Simulation summary

Formula, Space group, Method, Result
MgZn7O8, P3m1, SevenNet-0 (machine-learned potential), unit-cell volume 198.2 Å³; number of formula units Z 1
LaNi4Ga, "Cmmm, no. 65", SG4, unit-cell volume 171.6 Å³; number of atoms in the cell 12; volume per atom 14.30 Å³
Ba2Zn2Ge, "C2/c, no. 15", DFT (PBEsol), unit cell volume 545.9 Å³; number of formula units Z 4
TaSbO5, "P2/m, no. 10", MACE-MPA-0 (machine-learned potential), unit-cell volume (14 atoms) 178.1 Å³; volume per atom 12.72 Å³
V2MoO8, "Cmm2, no. 35", r2SCAN meta-GGA, unit-cell volume (22 atoms) 286.0 Å³; volume per atom 13.00 Å³
Mn2NiSb, F-43m, r2SCAN meta-GGA, unit cell volume 236.5 Å³; number of formula units Z 4
Nb2CSb MAX phase, P63/mmc, HSE06 hybrid DFT, volume of the unit cell (Z = 2) 125.2 Å³; volume per atom 15.65 Å³
Mg2SnS3O, "Cm, no. 8", HSE06 hybrid DFT, unit cell volume 299.6 Å³; number of atoms in the cell 14; volume per atom 21.40 Å³
GdDyBr6, C2, r²SCAN+rVV10, unit cell volume (16 atoms) 556.3 Å³; volume per atom 34.77 Å³
Cd5S2Se2Te, "Imm2, no. 44", SevenNet-l3i5 (machine-learned potential), cell volume V (20 atoms) 589.0 Å³
TaTe2, "R-3m, no. 166", PBE+D3(BJ), unit-cell volume (hexagonal axes) 232.8 Å³; number of formula units Z 3; volume per atom 25.86 Å³
YNi2B2C, "I4/mmm, no. 139", PET-OMat-S (machine-learned potential), volume of the conventional unit cell (12 atoms) 130.3 Å³
AcLaTl2Se2S2, "P2/m, no. 10", MACE-MPA-0 (machine-learned potential), volume of the conventional unit cell 259.8 Å³; number of atoms in the cell 8
Fr3LaF6, "I4/m, no. 87", r2SCAN meta-GGA, unit cell volume (20 atoms) 531.9 Å³
Rh, "Fm-3m, no. 225", r2SCAN meta-GGA, unit cell volume 55.11 Å³; number of atoms in the cell 4; volume per atom 13.78 Å³
ZrGa3, "I4/mmm, no. 139", r2SCAN meta-GGA, unit-cell volume 137.5 Å³; number of atoms in the cell 8